formula & symmetry & case & method & remark & formation energy (EF = Eg/2) [eV] \\
\hline
Sc2(CN2)3 & R-3c & interstitial H, in the growth that favours it most & r2SCAN with HSE06 band edges & - & 1.20 \\
gamma-germanium nitride & No. 227 & nitrogen self-interstitial (Nᵢ), chemical potentials set by the host's decomposition products & r2SCAN with HSE06 band edges & further charges may be stable & 5.40 \\
Ag2BeSiSe4 & I-4 & P on Si's site, in the growth that favours it most & r2SCAN with HSE06 band edges & - & 1.04 \\
K₂GeSe₃ & No. 2 & missing potassium atom (VK), Wyckoff position 2i (0.1, 0.2, 0.12), at the chemical potential limit that most favours the defect & r2SCAN+rVV10 with HSE06 band edges & further charges may be stable & 0.76 \\
orthorhombic zirconium tungsten phosphate & - & terbium atom occupying a zirconium lattice site (TbZr), at the chemical potential limit most favorable to the defect & r2SCAN with HSE06 band edges & further charges may be stable & 1.38 \\
In3AlSb4 & P-43m & Sb vacancy, in the growth that favours it most & r2SCAN+rVV10 with HSE06 band edges & further charges may be stable & 2.48 \\
BaYCuSe₃ & No. 63 & samarium atom occupying an yttrium lattice site (SmY), at the chemical potential limit most favorable to the defect & r2SCAN+rVV10 with HSE06 band edges & - & 0.09 \\
CdTe & P6422 & interstitial H, in the growth that favours it most & r2SCAN+rVV10 with HSE06 band edges & - & 1.45 \\